First-principles data

| Formula | Space group | Method | Result |
|---|---|---|---|
| Ag$_2$SbGaTe$_4$ | Fmm2 | r2SCAN | unit cell volume (32 atoms) 1040 Å³ |
| K2Ga2O2TeS | Pmm2 | PBEsol | unit-cell volume 182.0 Å³; number of formula units Z 1; volume per atom 22.75 Å³ |
| Fe5O3Cl9 | Amm2 | r²SCAN+U+rVV10 | cell volume 675.6 Å³; number of formula units Z 2 |
| TaZr$_3$N | Pm$\bar{3}$m | SG4 | unit cell volume 88.29 Å³; number of atoms in the cell 5; volume per atom 17.66 Å³ |
| B1 ScN | - | PBE | volume of the unit cell (Z = 4) 92.22 Å³; volume per atom 11.53 Å³ |
| rutile GeO$_2$ | - | PBE | cell volume V 58.52 Å³; number of atoms in the cell 6; volume per atom 9.754 Å³ |
| Sn$_3$AlLi$_4$Sr$_4$ | P3m1 | SevenNet-l3i5 (machine-learned potential) | unit cell volume (12 atoms) 345.1 Å³ |
| ZrMg$_4$SiO$_8$ | C2/m | MACE-MPA-0 (machine-learned potential) | unit cell volume 312.0 Å³; number of atoms in the cell 28; volume per atom 11.14 Å³ |
| Sc$_3$Sb$_2$Te | Immm | BEEF-vdW | unit cell volume 310.3 Å³; number of formula units Z 2 |
| NiZnC6N6 | Fm-3m | HSE06 | unit-cell volume 1094 Å³; number of atoms in the cell 56 |
| ReTiK$_2$O$_6$ | Fm$\bar{3}$m | PBE | cell volume (40 atoms) 484.0 Å³ |
| GaInTe$_2$ | P$\bar{6}$m2 | PBEsol+D3(BJ)-ATM | unit cell volume 245.1 Å³; number of atoms in the cell 8; volume per atom 30.63 Å³ |
| Sn$_2$TlPtBa | Imm2 | vdW-DF3-opt1 | volume of the conventional unit cell 273.4 Å³; number of formula units Z 2 |
| Ag$_2$Ba$_2$SeTeCl$_2$ | P4mm | r2SCAN | volume of the conventional unit cell 224.8 Å³; number of atoms in the cell 8 |
| CrW$_4$Nb$_2$Ta | C2/m | PBEsol | conventional cell volume (16 atoms) 252.4 Å³ |
| hexagonal Gd2O3 | P-3m1 | SevenNet-0 (machine-learned potential) | unit cell volume 72.32 Å³; number of atoms in the cell 5; volume per atom 14.46 Å³ |